Simulation summary

ZrTiSi2 (space group Pmc21, #26) / PET-OMat-S (machine-learned potential) / volume of the conventional unit cell 131.6 Å³ / number of atoms in the cell 8
K2CoFeO4 (space group Pc, #7) / r²SCAN+U / conventional cell volume (16 atoms) 251.2 Å³